{"formula": "CdO", "sg": "Fm-3m", "xc": "r²SCAN + SOC", "remark": "The undoped crystal's own electrons and holes change the coefficient by 10 μV/K or more up to 10¹⁹ per cm³ at 300 K, up to 10²⁰ at 600 K and up to 10²¹ at 900 K, and the second set's often at heavier doping and lower temperature too. Those values, of which some even have their sign reversed, hang on the gap, and on giving electrons and holes the same relaxation time. r2SCAN usually makes a gap too narrow. HSE06 gives these bands a gap of 0.88 eV", "300 K conductivity-to-relaxation-time ratio (undoped) [×10¹⁸ per Ω m s]": 0.67, "600 K conductivity-to-relaxation-time ratio (undoped) [×10¹⁸ per Ω m s]": 3.3, "900 K conductivity-to-relaxation-time ratio (undoped) [×10¹⁸ per Ω m s]": 7.1}
{"formula": "ordered RuSb0.5As1.5", "sg": "Pm", "xc": "HSE06 + SOC", "intrinsic σ/τ along the most conductive axis at 300 K [×10¹⁸ per Ω m s]": 1.1e-05, "intrinsic σ/τ along the most conductive axis at 600 K [×10¹⁸ per Ω m s]": 0.019, "intrinsic σ/τ along the most conductive axis at 900 K [×10¹⁸ per Ω m s]": 0.29, "undoped electrical conductivity over relaxation time along the second principal axis at 300 K [×10¹⁸ per Ω m s]": 7.3e-06, "undoped electrical conductivity over relaxation time along the second principal axis at 600 K [×10¹⁸ per Ω m s]": 0.013, "undoped electrical conductivity over relaxation time along the second principal axis at 900 K [×10¹⁸ per Ω m s]": 0.22}
{"formula": "Ba4In6O13", "sg": "Iba2", "xc": "HSE06 + SOC", "intrinsic σ/τ along the a axis at 900 K [×10¹⁸ per Ω m s]": 0.00019, "intrinsic b-axis conductivity per unit relaxation time (σb/τ) at T = 900 K [×10¹⁸ per Ω m s]": 0.00010, "intrinsic electrical conductivity in the c direction divided by the relaxation time at 900 K [×10¹⁸ per Ω m s]": 0.00021}
{"formula": "ordered InAs0.5P0.5", "sg": "P-4m2", "xc": "r²SCAN + SOC", "remark": "The undoped crystal's own electrons and holes change the coefficient by 10 μV/K or more up to 10¹⁸ per cm³ at 600 K and up to 10¹⁹ at 900 K, and the second set's often at heavier doping and lower temperature too. Those values hang on the gap, and on giving electrons and holes the same relaxation time. r2SCAN usually makes a gap too narrow. HSE06 gives these bands a gap of 0.81 eV", "intrinsic σ/τ along the a axis at 300 K [×10¹⁸ per Ω m s]": 4.3e-05, "intrinsic σ/τ along the a axis at 600 K [×10¹⁸ per Ω m s]": 0.020, "intrinsic σ/τ along the a axis at 900 K [×10¹⁸ per Ω m s]": 0.20, "intrinsic electrical conductivity in the c direction divided by the relaxation time at 300 K [×10¹⁸ per Ω m s]": 4.2e-05, "intrinsic electrical conductivity in the c direction divided by the relaxation time at 600 K [×10¹⁸ per Ω m s]": 0.020, "intrinsic electrical conductivity in the c direction divided by the relaxation time at 900 K [×10¹⁸ per Ω m s]": 0.20}
{"formula": "ScPSe4", "sg": "P-1", "xc": "HSE06 + SOC", "intrinsic σ/τ along the most conductive axis at 900 K [×10¹⁸ per Ω m s]": 0.00043, "undoped electrical conductivity over relaxation time along the second principal axis at 900 K [×10¹⁸ per Ω m s]": 0.00023, "undoped electrical conductivity normalised by relaxation time τ (third principal axis, 900 K) [×10¹⁸ per Ω m s]": 7.1e-05}
{"formula": "Cu2HgGeSe2S2", "sg": "C2", "xc": "r²SCAN + SOC", "remark": "The undoped crystal's own electrons and holes change the coefficient by 10 μV/K or more up to 10¹⁹ per cm³ at 300 K, up to 10²⁰ at 600 K and up to 10²⁰ at 900 K, and the second set's often at heavier doping and lower temperature too. Those values, of which some even have their sign reversed, hang on the gap, and on giving electrons and holes the same relaxation time. r2SCAN usually makes a gap too narrow. HSE06 gives these bands a gap of 0.74 eV", "300 K conductivity-to-relaxation-time ratio (undoped) [×10¹⁸ per Ω m s]": 0.26, "600 K conductivity-to-relaxation-time ratio (undoped) [×10¹⁸ per Ω m s]": 1.1, "900 K conductivity-to-relaxation-time ratio (undoped) [×10¹⁸ per Ω m s]": 2.6}
{"formula": "Y2ScIn3Te6", "sg": "C2/m", "xc": "r²SCAN + SOC", "remark": "The undoped crystal's own electrons and holes change the coefficient by 10 μV/K or more up to 10¹⁹ per cm³ at 300 K, up to 10¹⁹ at 600 K and up to 10²⁰ at 900 K, and the second set's often at heavier doping and lower temperature too. Those values, of which some even have their sign reversed, hang on the overlap, and on giving electrons and holes the same relaxation time. r2SCAN can close a real gap. HSE06 gives these bands no gap", "undoped electrical conductivity normalised by relaxation time τ (third principal axis, 300 K) [×10¹⁸ per Ω m s]": 6.5, "undoped electrical conductivity normalised by relaxation time τ (third principal axis, 600 K) [×10¹⁸ per Ω m s]": 9.3, "undoped electrical conductivity normalised by relaxation time τ (third principal axis, 900 K) [×10¹⁸ per Ω m s]": 12}
{"formula": "Ag5(PO4)Te", "sg": "P4/nmm", "xc": "r²SCAN + SOC", "remark": "The undoped crystal's own electrons and holes change the coefficient by 10 μV/K or more up to 10¹⁹ per cm³ at 900 K, and the second set's often at heavier doping and lower temperature too. Those values hang on the gap, and on giving electrons and holes the same relaxation time. r2SCAN usually makes a gap too narrow. HSE06 gives these bands a gap of 1.37 eV", "intrinsic σ/τ along the a axis at 600 K [×10¹⁸ per Ω m s]": 0.0058, "intrinsic σ/τ along the a axis at 900 K [×10¹⁸ per Ω m s]": 0.11, "intrinsic electrical conductivity in the c direction divided by the relaxation time at 600 K [×10¹⁸ per Ω m s]": 0.0047, "intrinsic electrical conductivity in the c direction divided by the relaxation time at 900 K [×10¹⁸ per Ω m s]": 0.088}